Calculated properties

When tetragonal HfNi12Ga3 intermetallic [P4/mmm, no. 123] is calculated with r2SCAN meta-GGA, the number of 5d electrons per hafnium atom in filled states is 3.3, the centroid of the occupied Hf 5d PDOS (EF = 0) is -3.23 eV, the number of 3d electrons per nickel atom in filled states is 8.8, the centroid of the occupied Ni 3d PDOS (EF = 0) is -1.98 eV, the number of 4s electrons per gallium atom in filled states is 1.3 and the centroid of the occupied Ga 4s PDOS (EF = 0) is -7.41 eV.

We ran r2SCAN meta-GGA on monoclinic Pa2S5 (protactinium sulfide) [C2/c, no. 15] and found that its number of 6d electrons per protactinium atom in filled states is 2.7, its number of 5f electrons per protactinium atom in filled states is 1.6, its occupied Pa 5f band centre relative to the VBM is -2.18 eV, its number of 3p electrons per sulfur atom in filled states is 4.3 and its occupied S 3p band centre relative to the VBM is -2.92 eV.

When tetragonal CaLa3Zn2 intermetallic [P4/mmm, no. 123] is calculated with r2SCAN meta-GGA, the number of 5d electrons per lanthanum atom in filled states is 2.7, the centroid of the occupied La 5d PDOS (EF = 0) is -1.28 eV, the number of 4f electrons per lanthanum atom in filled states is 0.1, the centroid of the occupied La 4f PDOS (EF = 0) is -0.91 eV, the number of 3d electrons per zinc atom in filled states is 9.9 and the centroid of the occupied Zn 3d PDOS (EF = 0) is -7.14 eV.

We ran r2SCAN meta-GGA on hexagonal SrC8 (strontium carbide) [P6/mmm, no. 191] and found that its number of 2p electrons per carbon atom in filled states is 3.0 and its centroid of the occupied C 2p PDOS (EF = 0) is -7.85 eV.

We ran r2SCAN meta-GGA on monoclinic Cr2NiRh6 intermetallic [C2/m, no. 12] and found that its number of 3d electrons per chromium atom in filled states is 4.9, its centroid of the occupied Cr 3d PDOS (EF = 0) is -2.36 eV, its number of 3d electrons per nickel atom in filled states is 8.7, its centroid of the occupied Ni 3d PDOS (EF = 0) is -2.14 eV, its number of 4d electrons per rhodium atom in filled states is 8.2 and its centroid of the occupied Rh 4d PDOS (EF = 0) is -3.03 eV.

When hexagonal MoN (molybdenum mononitride) [P6_3/mmc, no. 194] is calculated with r2SCAN meta-GGA, the number of 4d electrons per molybdenum atom in filled states is 4.5, the centroid of the occupied Mo 4d PDOS (EF = 0) is -4.37 eV, the number of 2p electrons per nitrogen atom in filled states is 4.0 and the centroid of the occupied N 2p PDOS (EF = 0) is -6.45 eV.

We ran r2SCAN meta-GGA on PtAg4Au [P4/mmm] and found that its number of 5d electrons per platinum atom in filled states is 9.2, its centroid of the occupied Pt 5d PDOS (EF = 0) is -2.42 eV, its number of 4d electrons per silver atom in filled states is 9.9, its centroid of the occupied Ag 4d PDOS (EF = 0) is -4.61 eV, its number of 5d electrons per gold atom in filled states is 9.8 and its centroid of the occupied Au 5d PDOS (EF = 0) is -4.38 eV.

We ran r2SCAN meta-GGA on tetragonal Ti5RhSb2 (titanium rhodium antimonide) [I4/mcm, no. 140] and found that its number of 3d electrons per titanium atom in filled states is 3.0, its centroid of the occupied Ti 3d PDOS (EF = 0) is -1.62 eV, its number of 4d electrons per rhodium atom in filled states is 8.2, its centroid of the occupied Rh 4d PDOS (EF = 0) is -3.23 eV, its number of 5s electrons per antimony atom in filled states is 1.5 and its centroid of the occupied Sb 5s PDOS (EF = 0) is -10.50 eV.

When orthorhombic La4AuGa3 intermetallic [Pmm2, no. 25] is calculated with r2SCAN meta-GGA, the number of 5d electrons per lanthanum atom in filled states is 2.1, the centroid of the occupied La 5d PDOS (EF = 0) is -1.60 eV, the number of 4f electrons per lanthanum atom in filled states is 0.1, the centroid of the occupied La 4f PDOS (EF = 0) is -1.14 eV, the number of 5d electrons per gold atom in filled states is 9.5 and the centroid of the occupied Au 5d PDOS (EF = 0) is -4.95 eV.

We ran r2SCAN meta-GGA on YZn2Ga [Amm2] and found that its number of 4d electrons per yttrium atom in filled states is 2.6, its centroid of the occupied Y 4d PDOS (EF = 0) is -2.37 eV, its number of 3d electrons per zinc atom in filled states is 9.9, its centroid of the occupied Zn 3d PDOS (EF = 0) is -7.62 eV, its number of 4s electrons per gallium atom in filled states is 1.2 and its centroid of the occupied Ga 4s PDOS (EF = 0) is -6.84 eV.

When tetragonal BaAg6As2 (barium silver arsenide) [P4/mmm, no. 123] is calculated with r2SCAN meta-GGA, the number of 5p electrons per barium atom in filled states is 6.0, the centroid of the occupied Ba 5p PDOS (EF = 0) is -13.75 eV, the number of 4d electrons per silver atom in filled states is 9.9, the centroid of the occupied Ag 4d PDOS (EF = 0) is -4.71 eV, the number of 4s electrons per arsenic atom in filled states is 1.8 and the centroid of the occupied As 4s PDOS (EF = 0) is -10.72 eV.

When monoclinic Ba2Ir3O10 (barium iridium oxide) [C2/m, no. 12] is calculated with r2SCAN meta-GGA, the number of 5p electrons per barium atom in filled states is 5.9, the centroid of the occupied Ba 5p PDOS (EF = 0) is -11.40 eV, the number of 5d electrons per iridium atom in filled states is 6.3, the centroid of the occupied Ir 5d PDOS (EF = 0) is -4.71 eV, the number of 2p electrons per oxygen atom in filled states is 4.9 and the centroid of the occupied O 2p PDOS (EF = 0) is -3.90 eV.

We ran r²SCAN+rVV10 on orthorhombic Fr2Cu2TiTe4 (francium copper titanium telluride) [C222, no. 21] and found that its number of 5p electrons per tellurium atom in filled states is 4.8 and its occupied Te 5p band centre relative to the VBM is -2.29 eV.

We ran r2SCAN meta-GGA on tetragonal Ca2Ir3CuSi4 (calcium iridium copper silicide) [P-4m2, no. 115] and found that its number of 5d electrons per iridium atom in filled states is 8.3, its centroid of the occupied Ir 5d PDOS (EF = 0) is -3.43 eV, its number of 3d electrons per copper atom in filled states is 9.7, its centroid of the occupied Cu 3d PDOS (EF = 0) is -3.77 eV, its number of 3p electrons per silicon atom in filled states is 3.0 and its centroid of the occupied Si 3p PDOS (EF = 0) is -4.06 eV.

We ran r2SCAN meta-GGA on monoclinic Sc2Pt4Ga3 intermetallic [C2/m, no. 12] and found that its number of 3d electrons per scandium atom in filled states is 1.8, its centroid of the occupied Sc 3d PDOS (EF = 0) is -3.07 eV, its number of 5d electrons per platinum atom in filled states is 9.0, its centroid of the occupied Pt 5d PDOS (EF = 0) is -3.89 eV, its number of 4s electrons per gallium atom in filled states is 1.2 and its centroid of the occupied Ga 4s PDOS (EF = 0) is -7.11 eV.

We ran r2SCAN meta-GGA on tetragonal Mg4Rh3Ag intermetallic [I4/mmm, no. 139] and found that its number of 4d electrons per rhodium atom in filled states is 8.9, its centroid of the occupied Rh 4d PDOS (EF = 0) is -1.80 eV, its number of 4d electrons per silver atom in filled states is 9.9 and its centroid of the occupied Ag 4d PDOS (EF = 0) is -5.44 eV.